Computed values

With hybrid DFT (HSE06), we obtain for KCa2(HPO4)(H2PO4)3·2H2O (P1, #1) a high-frequency dielectric constant of 2.33, a refraction index of 1.53, a birefringence δ of 0.022, a below-gap reflectance of 0.043 and an electronic polarizability α_e of 27.9 Å³ per formula unit. Experiment gives H7KCa2(PO4)4(H2O)2 (phase not stated) a refractive index of 1.545 (at 589 nm, greatest principal value).
Calculations on Ba6PtRu2O12Cl2 (P-3m1, #164) with r2SCAN and HSE06 yield a high-frequency dielectric constant of 3.71, a lattice contribution to the static dielectric constant of 10.3, a refraction index of 1.93, a birefringence δ of 0.029, a below-gap reflectance of 0.100 and an electronic polarizability α_e of 50.4 Å³ per formula unit.
Calculations on BaCuPS4 (I-4) with r2SCAN and r2SCAN+rVV10 yield a high-frequency dielectric constant of 5.27, a lattice contribution to the static dielectric constant of 6.33, a refraction index of 2.30, a birefringence δ of 0.192, a below-gap reflectance of 0.155 and an electronic polarizability α_e of 25.2 Å³ per formula unit.
With hybrid DFT (HSE06), we obtain for Ca9O2F14 (P-3, #147) a high-frequency dielectric constant of 2.19, a refraction index of 1.48, a birefringence δ of 0.007, a below-gap reflectance of 0.037 and an electronic polarizability α_e of 24.6 Å³ per formula unit.
Calculations on MgCdTe2 (Pm, #6) with hybrid DFT (HSE06) yield a high-frequency dielectric constant of 5.76, a refraction index of 2.40, a birefringence δ of 0.134, a below-gap reflectance of 0.170 and an electronic polarizability α_e of 20.0 Å³ per formula unit.
Calculations on MnTe (F-43m) with hybrid DFT (HSE06) yield a high-frequency dielectric constant of 6.10, a refraction index of 2.47, a birefringence δ of 0.000, a below-gap reflectance of 0.179 and an electronic polarizability α_e of 9.27 Å³ per formula unit. Measurements on MnTe (P63/mmc) find a refractive index of 3.26 (at 589 nm). Measurements on MnTe (hexagonal, P63/mmc) find an electronic permittivity of 11.5 (single crystal, 300 K, unpolarised light, Kramers-Kronig of IR reflectance).
Calculations on CaYO2(O2) (Cm, #8) with r2SCAN and HSE06 yield a high-frequency dielectric constant of 3.20, a lattice contribution to the static dielectric constant of 5.84, a refraction index of 1.79, a birefringence δ of 0.179, a below-gap reflectance of 0.080 and an electronic polarizability α_e of 8.44 Å³ per formula unit.
Calculations on ZrAuIn (F-43m, #216) with hybrid DFT (HSE06) yield a high-frequency dielectric constant of 19.7, a refraction index of 4.44, a birefringence δ of 0.000, a below-gap reflectance of 0.400 and an electronic polarizability α_e of 13.9 Å³ per formula unit.
Calculations on Li5NbO5 (C2/m) with hybrid DFT (HSE06) yield a high-frequency dielectric constant of 3.43, a refraction index of 1.85, a birefringence δ of 0.082, a below-gap reflectance of 0.089 and an electronic polarizability α_e of 11.3 Å³ per formula unit.
With DFT (r2SCAN), we obtain for Ca2BiSbO6 (R3) a high-frequency dielectric constant of 4.46, a lattice contribution to the static dielectric constant of 13.5, a refraction index of 2.11, a birefringence δ of 0.010, a below-gap reflectance of 0.128 and an electronic polarizability α_e of 18.2 Å³ per formula unit.
Calculations on NbSeCl3 (P2/c, #13) with r2SCAN and r2SCAN+rVV10 yield a high-frequency dielectric constant of 4.70, a lattice contribution to the static dielectric constant of 1.94, a refraction index of 2.17, a birefringence δ of 0.382, a below-gap reflectance of 0.136 and an electronic polarizability α_e of 16.3 Å³ per formula unit.
With hybrid DFT (HSE06), we obtain for Cs2RbBiF6 (Fm-3m, #225) a high-frequency dielectric constant of 2.21, a refraction index of 1.49, a birefringence δ of 0.000, a below-gap reflectance of 0.038 and an electronic polarizability α_e of 16.2 Å³ per formula unit.